With HSE06 hybrid DFT, we obtain for monoclinic ZnCd5S2SeTe3 in Cm, no. 8 a calculated density of 5.372 g/cm3, a mean nearest-neighbour (NN) spacing of 2.602 Å, a cell length a of 14.56 Å, a lattice parameter b of 4.388 Å, a unit cell dimension c of 12.36 Å and a conventional-cell β of 115.4 °.
With r2SCAN+SOC, we obtain for CsPt2Se3 in R-3m (remark: The undoped crystal's own electrons and holes change the coefficient by 10 μV/K or more up to 10¹⁹ per cm³ at 900 K, and the second set's often at heavier doping and lower temperature too. Those values, of which some even have their sign reversed, hang on the gap, and on giving electrons and holes the same relaxation time. r2SCAN usually makes a gap too narrow. HSE06 gives these bands a gap of 1.59 eV) an undoped Seebeck coefficient at 600 K of -660 uV/K and an undoped Seebeck coefficient at 900 K of -486 uV/K.
Calculations on a neutral indium-on-antimony antisite defect in monoclinic In3AlAs3Sb in Pm, no. 6 (32-atom simulation cell, with respect to the elemental phases) with DFT (PBEsol) yield a formation energy E_f of 1.40 eV.
With r2SCAN+rVV10, we obtain for rhombohedral Mg2SBr2 in R-3m, no. 166 a ΔHf of -1.70 eV atom⁻¹.